First-principles data

Within r2SCAN with HSE06 band edges, an aluminum antisite on the nitrogen site in lithium aluminum nitride (Li3AlN2) (Ia-3, No. 206) (Wyckoff 24d, x = 0.22, y = 0, z = 0.25, optimal growth conditions for forming this defect) (remark: further charges may be stable) is found to have a formation energy with Fermi level at valence band top (charge +2) of 2.52 eV, a formation energy with Fermi level at valence band top (charge +1) of 5.27 eV, a formation energy with Fermi level at valence band top (charge 0) of 7.86 eV, a formation energy with Fermi level at valence band top (charge -1) of 11.30 eV and a formation energy with Fermi level at valence band top (charge -2) of 15.46 eV.